Calculated properties

Q: What does r2SCAN meta-GGA give for Ag₂Ba₆O in P2₁/c, No. 14?
A: The compression modulus is 17 GPa.

Task: estimate the r2SCAN meta-GGA result for Al₁₁Y₃ in Immm, No. 71.
Answer: lightness (L*) 84, color coordinate a* 0.00, color parameter b* 0.00 and CIE 1976 a,b chroma 0.00

Q: What does HSE06 hybrid DFT give for InSr₃P₃ in Cmce, No. 64?
A: The calculated band gap is 1.43 eV.

Q: What does HSE06 hybrid DFT give for CuLa₂BaS₅ in I4/mcm, No. 140?
A: The calculated band gap is 0.00 eV.

Task: estimate the r2SCAN meta-GGA result for IrZr₆As₂ in P6̄2m, No. 189.
Answer: elastic shear modulus 68.6 GPa, Young's modulus (Y) 176 GPa, Poisson's ratio (μ) 0.28, density 8.18 g/cm3, bulk modulus 135 GPa and Ranganathan–Ostoja-Starzewski anisotropy index 0.18

Task: estimate the TPSS result for Ga₂Pd₂RhIrHf₂ in P4̄m2, No. 115 (in the Hf₂IrRhCo₂Ga₂ lattice).
Answer: density of states within about 0.2 eV of the Fermi energy 0.555 states/eV per atom

Task: estimate the HSE06 hybrid DFT result for InVHf₂ in P4/mmm, No. 123.
Answer: min. optical phonon freq. at Γ (imag. as negative) 90.20 cm^-1

Q: What does r2SCAN+rVV10 and r2SCAN give for Ga₅As₃Se₃ in Pmm2, No. 25?
A: The frequency of the strongest IR mode is 264 cm^-1, the highest infrared intensity among the vibrational modes is 401 km/mol, the total integrated IR intensity is 2155 km/mol and the max. polar LO freq. is 299 cm^-1.